## LiRbK2OI2 (space group I4mm, #107)
SevenNet-l3i5 (machine-learned potential) results
cell volume V: 484.5 Å³
number of formula units Z: 2

## barium monosilicide (space group Cmcm, #63)
PBEsol results
cell volume V (Z = 4): 240.3 Å³

## Mg2LuSbO6 (space group R3, #146)
SevenNet-0 (machine-learned potential) results
cell volume V (hexagonal axes): 354.4 Å³
number of atoms in the cell: 30
volume per atom: 11.81 Å³

## Hf3Ni2CuZn3 (space group P-62m)
r²SCAN results
cell volume V: 136.8 Å³
number of formula units Z: 1
volume per atom: 15.20 Å³

## Cu2InGaSe2S2 (space group Fmm2)
SevenNet-l3i5 (machine-learned potential) results
cell volume V: 707.4 Å³
number of formula units Z: 4

## NbCo4Cu (space group F-43m, #216)
WC results
cell volume V (Z = 4): 280.2 Å³

## NaLi2Sb (space group Fm-3m, #225)
SCAN results
cell volume V (Z = 4): 314.7 Å³
volume per atom: 19.67 Å³

## Co4Al3Fe (space group Im-3m, #229)
LDA results
cell volume V: 173.8 Å³
number of formula units Z: 2
volume per atom: 10.86 Å³